Calculations on YCuSi2 (space group Cmcm, No. 63) with DFT (r2SCAN) yield a unit cell volume (16 atoms) of 269.3 Å³.

Calculations on Be2PO3(BO3) (space group P21, No. 4) with DFT (r2SCAN) yield a cell volume of 230.6 Å³ and a number of atoms in the cell of 20.

With DFT-PBE, we obtain for SnSiO4 (space group I-4, No. 82) a volume of the conventional unit cell of 222.2 Å³ and a number of formula units Z of 2.

Calculations on TiWCP (space group P-6m2, No. 187) with DFT-PBEsol yield a unit cell volume of 98.25 Å³ and a number of formula units Z of 2.

With CHGNet 0.3.0 (machine-learned potential), we obtain for VSnO4 (space group Pmc21, No. 26) a cell volume of 151.0 Å³ and a number of atoms in the cell of 12.

With DFT (r2SCAN), we obtain for NbPtSi (space group Pnma, No. 62) a volume of the conventional unit cell (Z = 4) of 182.3 Å³.

Calculations on GeSi5 (space group Pmma, No. 51) with AM05 yield a volume of the unit cell of 245.6 Å³ and a number of atoms in the cell of 12.

With DFT-PBEsol, we obtain for HfMoZrCN2 (space group Cmcm) a volume of the unit cell of 270.8 Å³ and a number of atoms in the cell of 24.

Calculations on BaV10O15 (space group Cmce, No. 64) with r²SCAN+U yield a unit-cell volume of 1124 Å³ and a number of atoms in the cell of 104.

With DFT-PBEsol, we obtain for SrPdF6 (space group R-3) a unit-cell volume (hexagonal axes) of 368.3 Å³ and a number of atoms in the cell of 24.

With DFT (r2SCAN), we obtain for NaAlSbH (space group R3m) a unit-cell volume (hexagonal axes, Z = 3) of 282.9 Å³ and a volume per atom of 23.58 Å³.

With MS2, we obtain for CsRbTe (space group F-43m, No. 216) a unit cell volume (Z = 4) of 672.1 Å³.